First-principles data

Task: estimate the r2SCAN+rVV10 result for Br6 I1 Li1 Na2 in P1, triclinic.
Answer: volume 31.1 Å³/atom

Q: What does r2SCAN+rVV10 give for Co1 Ir1 Sr2 in R3m, rhombohedral?
A: The volume is 30.1 Å³/atom.

Task: estimate the r2SCAN result for Ge2 Ir1 Y6 in P-62m, hexagonal.
Answer: electrons per atom (filled shells, Y 4d) 2.0, band centre from the Fermi level (filled shells, Y 4d) -1.87 eV, electrons per atom (filled shells, Ir 5d) 8.0, band centre from the Fermi level (filled shells, Ir 5d) -2.79 eV, electrons per atom (filled shells, Ge 4s) 1.4 and band centre from the Fermi level (filled shells, Ge 4s) -8.41 eV

Q: What does r2SCAN give for a neutral chlorine vacancy (V_{Cl}) in a sheet of Ag2 Cl6 Hf1 (36-atom host supercell)?
A: The calculated widest gap near the Fermi level is 1.752 eV and the calculated gap between filled and empty levels is 0.682 eV.

Task: estimate the r2SCAN result for Nd2Zn6Sn3 in P-62m.
Answer: volume 21.2 Å³/atom

Q: What does r2SCAN+rVV10 give for Co2FeAl(100) [Fm-3m] deposited on SrTiO3(100) [Pm-3m], fit 2 (remark: this method failed a lab check: work of separation)?
A: The work of separation is 2.87 J/m².

Q: What does r2SCAN+rVV10 give for Cs1 K1 S2 Se1 Si1 in C2/m, monoclinic?
A: The rms displacement along one axis at 298 K (Cs) is 0.163 Å, the rms displacement along one axis at 298 K (K) is 0.178 Å, the rms displacement along one axis at 298 K (Si) is 0.129 Å, the rms displacement along one axis at 298 K (Se) is 0.167 Å and the rms displacement along one axis at 298 K (S) is 0.154 Å.

Q: What does r2SCAN+rVV10 give for SrCO3(101) [Pnma] deposited on ZrO2(001) [P4_2/nmc]?
A: The work of separation is 0.898 J/m², the shortest distance across is 2.33 Å and the interface dipole is -1.61 eV.

Task: estimate the r2SCAN result for As2 Zn3 in P4_2/nmc, tetragonal.
Answer: electrons per atom (filled shells, Zn 3d) 10, band centre from the valence band top (filled shells, Zn 3d) -7.54 eV, electrons per atom (filled shells, As 4s) 1.8, band centre from the valence band top (filled shells, As 4s) -11.29 eV, electrons per atom (filled shells, As 4p) 4.7 and band centre from the valence band top (filled shells, As 4p) -3.11 eV

Q: What does r2SCAN give for Al4B3P7 in Imm2?
A: The bulk modulus is 113 GPa.

Task: estimate the r2SCAN result for O6 Sc1 W1 Y1 in P-31c, trigonal.
Answer: bulk modulus 157 GPa

Q: What does r2SCAN+rVV10 give for ordered LuSBr0.5Cl0.5 in Pmm2, orthorhombic?
A: The energy above hull is 1 meV/atom, the cohesive energy is 5.37 eV/atom and the density is 5.58 g/cm³.

Q: What does r2SCAN give for Cu2 In2 S6 Si1 in Cc, monoclinic?
A: The electron Frohlich coupling is 0.622, the electron polaron binding is 15 meV, the electron polaron mass is 0.24 m_e, the hole Frohlich coupling is 1.62, the hole polaron binding is 40 meV and the hole polaron mass is 1.8 m_e.

Task: estimate the r2SCAN+rVV10 shifted to the HSE06 gap result for Ce1 Cs2 Se6 U2 in C2/m, monoclinic.
Answer: refractive index at long wavelengths 2.89, electronic permittivity 8.34, refractive index at 589 nm 2.10, birefringence at long wavelengths 1.436, birefringence at 589 nm 0.210 and onset of direct absorption at 1 per μm 0.66 eV

Task: estimate the r2SCAN result for Ir1 Nb1 Ru2 in P4/mmm, tetragonal.
Answer: field gradient Vzz (Nb) 1.02 ×10²¹ V/m², field gradient's asymmetry (Nb) 0.00, quadrupole coupling size (Nb) 7.93 MHz and highest NQR line (Nb) 1.32 MHz

Q: What does r2SCAN give for Cu1 Pb1 S3 Y1 in Pnma, orthorhombic?
A: The hole mass (along b) is 1.3 m_e, the hole mass (along c) is 1.7 m_e and the hole mass (along a) is 4.4 m_e.